DFT results

BiIn2O3F3 (space group P21/c) by r²SCAN -> unit cell volume 483.5 Å³, number of formula units Z 4, volume per atom 13.43 Å³
In2Sc2Zr (space group I4/mmm) by HSE06 -> unit cell volume (10 atoms) 237.1 Å³
Cs₂PoBr₆ (space group Fm3̄m) by r²SCAN+rVV10 -> unit cell volume (36 atoms) 1313 Å³
PdNb2S4TeSe (space group Cm) by rVV10 -> unit cell volume 392.7 Å³, number of atoms in the cell 18
CsGaSe2-mC16 (space group C2/c) by r²SCAN+rVV10 -> unit cell volume 532.3 Å³, number of formula units Z 4
V₂O₅ (space group C2/m) by r²SCAN+U+rVV10 -> unit cell volume 154.3 Å³, number of atoms in the cell 14, volume per atom 11.02 Å³
MgNi2Ga (space group P4/mmm) by vdW-DF2 -> unit cell volume 56.35 Å³, number of formula units Z 1
LuPdSi (space group P6₃/mmc) by PET-MAD-S 1.6 (machine-learned potential) -> unit cell volume (6 atoms) 108.3 Å³, volume per atom 18.06 Å³